First-principles data

compound; symmetry; theory; spin-orbit split-off energy ΔSO (r2SCAN) [eV]; valence-band-edge spin splitting calculated with r²SCAN [meV]; linear-in-k spin-splitting parameter of the valence band edge from r²SCAN [eV Å]; Rashba character of the spin texture around the valence band maximum in r²SCAN [%]; CB-edge spin splitting Δc from r2SCAN [meV]
CdAlSbTe; R3m, no. 160; r²SCAN with spin-orbit coupling; 0.726; 0.000; 0.02; 0.00; 0.000